r2SCAN+rVV10 with dielectric-dependent hybrid r2SCAN band edges gives ZnSnAs₂(100) covered by ZnSnP₂(100), fit 2 (remark: not checked against measurements) a hole barrier from ZnSnP₂ into ZnSnAs₂ of -0.40 eV and an electron barrier from ZnSnAs₂ into ZnSnP₂ of 0.75 eV.

r2SCAN+rVV10 with HSE06 band edges predicts that Immm Li2PdO2(001) on Pnma GeS(100) has a hole barrier from Li₂PdO₂ into GeS of -0.81 eV and an electron barrier from GeS into Li₂PdO₂ of 0.74 eV.

r2SCAN+rVV10 with HSE06 band edges predicts that R-3m Sb2Te3(0001) on P21/c As2S3(010) has a hole barrier from Sb₂Te₃ into As₂S₃ of 1.32 eV and an electron barrier from As₂S₃ into Sb₂Te₃ of -1.17 eV.

r2SCAN+rVV10 with HSE06 band edges gives BAs(110) covered by hexagonal CdSe(112̄0) a hole barrier from CdSe into BAs of -1.10 eV and an electron barrier from BAs into CdSe of -1.39 eV.

r2SCAN+rVV10 with HSE06 band edges gives cubic C(110) covered by CuBSe₂(110) a hole barrier from CuBSe₂ into C of 0.45 eV and an electron barrier from C into CuBSe₂ of -2.51 eV.

r2SCAN+rVV10 with HSE06 band edges predicts that R-3m GeSb2Te4(0001) on P3121 BaZnO2(0001) has a hole barrier from GeSb₂Te₄ into BaZnO₂ of 1.80 eV and an electron barrier from BaZnO₂ into GeSb₂Te₄ of -1.95 eV.

r2SCAN+rVV10 with HSE06 band edges predicts that SrCuAs(101̄0) covered by V₂MoO₈(010) has a hole barrier from V₂MoO₈ into SrCuAs of -2.43 eV and an electron barrier from SrCuAs into V₂MoO₈ of -1.01 eV.

r2SCAN+rVV10 with HSE06 band edges gives MgTe(101̄0) covered by Ba₂OTe(001) a hole barrier from Ba₂OTe into MgTe of 0.39 eV and an electron barrier from MgTe into Ba₂OTe of -0.30 eV.

r2SCAN+rVV10 with HSE06 band edges predicts that hexagonal MoTe₂(0001) covered by Hf₂N₂S(011̄1), fit 2 has a hole barrier from Hf₂N₂S into MoTe₂ of -0.306 eV and an electron barrier from MoTe₂ into Hf₂N₂S of 0.235 eV.

r2SCAN+rVV10 with HSE06 band edges predicts that trigonal SiO₂(011̄1) covered by Ca₄P₂O(001) has a hole barrier from Ca₄P₂O into SiO₂ of 4.53 eV and an electron barrier from SiO₂ into Ca₄P₂O of -1.30 eV.

r2SCAN+rVV10 with HSE06 band edges gives Ba₂NF(101̄4) covered by SrF₂(110), fit 3 a hole barrier from SrF₂ into Ba₂NF of -5.86 eV and an electron barrier from Ba₂NF into SrF₂ of 1.37 eV.

r2SCAN+rVV10 with HSE06 band edges gives P63/mmc WS2(0001) on I41/amd ScVO4(101) a hole barrier from WS₂ into ScVO₄ of 1.76 eV and an electron barrier from ScVO₄ into WS₂ of -0.88 eV.

r2SCAN+rVV10 with HSE06 band edges predicts that MgTe₂(100) covered by InNbO₄(010) has a hole barrier from InNbO₄ into MgTe₂ of -2.95 eV and an electron barrier from MgTe₂ into InNbO₄ of 0.179 eV.

r2SCAN+rVV10 with HSE06 band edges predicts that Nd₂O₃(0001) covered by SrTiO₃(100) (remark: 4f levels left out) has a hole barrier from SrTiO₃ into Nd₂O₃ of -0.267 eV and an electron barrier from Nd₂O₃ into SrTiO₃ of -2.20 eV.

r2SCAN+rVV10 with HSE06 band edges gives AlP(100) covered by In₂S₃(001) a hole barrier from In₂S₃ into AlP of 0.175 eV and an electron barrier from AlP into In₂S₃ of -0.159 eV.

r2SCAN+rVV10 with HSE06 band edges gives PbZrO₃(001) covered by BaZrO₃(100) a hole barrier from BaZrO₃ into PbZrO₃ of -0.600 eV and an electron barrier from PbZrO₃ into BaZrO₃ of 0.545 eV.

r2SCAN+rVV10 with HSE06 band edges gives Cu₂ZnSnS₄(100) covered by B₆O(011̄2) a hole barrier from B₆O into Cu₂ZnSnS₄ of -0.624 eV and an electron barrier from Cu₂ZnSnS₄ into B₆O of 0.850 eV.

r2SCAN+rVV10 with HSE06 band edges predicts that Gd₂Ti₂O₇(110) covered by cubic CdS(110) (remark: 4f levels left out) has a hole barrier from CdS into Gd₂Ti₂O₇ of 1.07 eV and an electron barrier from Gd₂Ti₂O₇ into CdS of -1.31 eV.

As measured, the interface of Ga2O3 with SiO2 (amorphous) has a valence band offset of 1 eV (Ga2O3's edge is the higher, film, PECVD SiO2). As measured, the interface of SiO2 with Ga2O3 has a conduction band offset of 3.1 eV (SiO2's edge is the higher, single crystal, SiO2 by PECVD, XPS Kraut method). r2SCAN+rVV10 with HSE06 band edges gives R-3c Ga2O3(0001) on P41212 SiO2(101) a hole barrier from Ga₂O₃ into SiO₂ of 0.86 eV and an electron barrier from SiO₂ into Ga₂O₃ of -2.06 eV.

r2SCAN+rVV10 with HSE06 band edges predicts that CdO(100) covered by Bi₂GeO₅(100) has a hole barrier from Bi₂GeO₅ into CdO of -0.463 eV and an electron barrier from CdO into Bi₂GeO₅ of 2.19 eV.

r2SCAN+rVV10 with HSE06 band edges predicts that rhombohedral Al₂O₃(0001) covered by BaGeF₆(112̄0) has a hole barrier from BaGeF₆ into Al₂O₃ of -1.84 eV and an electron barrier from Al₂O₃ into BaGeF₆ of -1.48 eV.

r2SCAN+rVV10 with HSE06 band edges gives LaYO₃(110) covered by BaTe₂(101) a hole barrier from BaTe₂ into LaYO₃ of 2.09 eV and an electron barrier from LaYO₃ into BaTe₂ of -3.18 eV.

r2SCAN+rVV10 with HSE06 band edges predicts that Ba₃V₂O₈(011̄2) covered by LaFeO₃(001) has a hole barrier from LaFeO₃ into Ba₃V₂O₈ of 1.48 eV and an electron barrier from Ba₃V₂O₈ into LaFeO₃ of -0.20 eV.

r2SCAN+rVV10 with HSE06 band edges gives Pnnm RuP2(010) on P-3m1 SnSe2(0001) a hole barrier from RuP₂ into SnSe₂ of 0.12 eV and an electron barrier from SnSe₂ into RuP₂ of -0.10 eV.